First-principles data

O5 Sr2 V2 [Pnma, orthorhombic] was studied in r2SCAN+U, where its largest altermagnetic band splitting equals 0.02 eV, its avg. altermagnetic splitting ΔE<sub>avg</sub> equals 0.002 eV and its energy of the lowest non-altermagnetic order relative to the lowest altermagnetic order equals 0.0 meV per magnetic atom.

MgCr3S4 [C2/c] was studied in r²SCAN, where its largest altermagnetic band splitting equals 0.21 eV, its avg. altermagnetic splitting ΔE<sub>avg</sub> equals 0.046 eV and its energy of the lowest non-altermagnetic order relative to the lowest altermagnetic order equals 9.8 meV per magnetic atom.

Within r2SCAN+U, F6 Mn2 Si1 Te1 [Fdd2, orthorhombic] is found to have a largest altermagnetic band splitting of 0.12 eV, an avg. altermagnetic splitting ΔE<sub>avg</sub> of 0.031 eV and an energy of the lowest non-altermagnetic order relative to the lowest altermagnetic order of 0.7 meV per magnetic atom.